hexagonal Ce3NiS7Si [No. 173]
functional: r2SCAN
formation energy relative to the convex hull: 8 meV atom⁻¹
atomisation energy per atom: 5.29 eV/atom
DOS at the Fermi level: 0.39 per eV per atom
bare electronic specific heat coefficient γ: 11.0 mJ/(mol K²)
crystal density: 4.68 g/cm3

tetragonal LaHfCu intermetallic [No. 129]
functional: r2SCAN
formation energy relative to the convex hull: 64 meV atom⁻¹
atomisation energy per atom: 4.80 eV/atom
DOS at the Fermi level: 0.88 per eV per atom
bare electronic specific heat coefficient γ: 6.21 mJ/(mol K²)
crystal density: 9.15 g/cm3
formation energy with SOC: -0.072 eV/atom